First-principles data

1. InSnBSe5 (P-1): r²SCAN+rVV10 density 5.03 g/cm³, E_hull (compound itself excluded from the hull) 139 meV atom⁻¹, atomization energy per atom 3.54 eV/atom
2. melt-quenched amorphous Al-Si-Zr-B-O-N (cation ratio Al:Si:Zr:B = 43:38:10:9, N/(N+O) = 0.16): r²SCAN+rVV10 (remark: a learned potential made the glass) density 3.04 g/cm³
3. Ti3C2Sb (P63/mmc): DFT-r2SCAN density 6.04 g/cm³, E_hull (compound itself excluded from the hull) -9 meV atom⁻¹, atomization energy per atom 6.16 eV/atom, Fermi-level density of states 0.40 per eV per atom
4. Cd2TeSO8 (P-4m2): DFT-HSE06 density 2.612 g/cm³, average distance from each atom to its closest neighbor 1.707 Å, a 6.132 Å, unit-cell parameter c 8.665 Å, mean bond length between the Cd site and its 4 nearest neighbours 2.142 Å